Calculated properties

SD-Li2PO2N | r²SCAN | cell volume (Z = 4): 228.2 Å³
double perovskite Cs2AgInBr6 [#225] | optB86b-vdW | cell volume: 1331 Å³ | number of formula units Z: 4
ZrTaCN [#156] | PET-OMAD-S (machine-learned potential) | cell volume: 45.35 Å³ | number of atoms in the cell: 4
RbKCd2Sb2 [#164] | BEEF-vdW | cell volume: 231.0 Å³ | number of formula units Z: 1
Al3BP4 [#160] | PBEsol | cell volume (hexagonal axes, 24 atoms): 437.9 Å³
InGaO3 [#36] | HSE06+D3(BJ) | cell volume: 243.9 Å³ | number of atoms in the cell: 20 | volume per atom: 12.20 Å³
BaLaSc2O6 [Fm-3m] | HSE06 | cell volume: 552.6 Å³ | number of formula units Z: 4 | volume per atom: 13.81 Å³
Li3As [#223] | vdW-DF2 | cell volume (8 atoms): 122.9 Å³
Nb3CN2 [P-3m1] | PET-MAD-S 1.6 (machine-learned potential) | cell volume (Z = 1): 66.89 Å³ | volume per atom: 11.15 Å³
SrMg2InSn [#107] | r²SCAN | cell volume (Z = 2): 279.4 Å³ | volume per atom: 27.94 Å³
ScHf2TaC4 [#166] | r²SCAN | cell volume (hexagonal axes, Z = 6): 582.7 Å³
Co3NiGe4 [#146] | PBEsol | cell volume (hexagonal axes, 24 atoms): 293.0 Å³ | volume per atom: 12.21 Å³